Calculated properties

Formula  Space group  Theory  Result
Nb2W5  R-3m, #166  optPBE-vdW  cell volume (hexagonal axes, Z = 3) 351.1 Å³
YScAlN3  P3m1  GGA-PBEsol  conventional cell volume 134.8 Å³; number of formula units Z 2
CsAlO2  Fd-3m  GGA-PBEsol  cell volume V (Z = 8) 535.5 Å³
ErPt2Sn  P63/mmc, #194  r2SCAN meta-GGA  conventional cell volume (Z = 2) 158.4 Å³
Ba2RhPd  P63/mmc, #194  rev-vdW-DF2  cell volume V 287.1 Å³; number of atoms in the cell 8
Mg2ZnCdO4  I-4, #82  LAK  unit cell volume 210.0 Å³; number of formula units Z 2
EuCl5  Cmmm, #65  r2SCAN+rVV10  cell volume V 330.1 Å³; number of atoms in the cell 12; volume per atom 27.51 Å³
Cd6ZnTe7  R3m, #160  GGA-PBEsol  volume of the conventional unit cell (hexagonal axes) 1397 Å³; number of formula units Z 3; volume per atom 33.26 Å³
Sc3B2CHF  P3m1  r2SCAN meta-GGA  cell volume 88.16 Å³; number of formula units Z 1
CaO2  I4/mmm, #139  DFT-LDA  volume of the conventional unit cell (Z = 2) 67.61 Å³; volume per atom 11.27 Å³
LaCu2Si2  Fmmm  MACE-MPA-0 (machine-learned potential)  volume of the conventional unit cell 345.3 Å³; number of formula units Z 4
Y6Sb5Te  C2/m, #12  r2SCAN+rVV10  cell volume (24 atoms) 707.0 Å³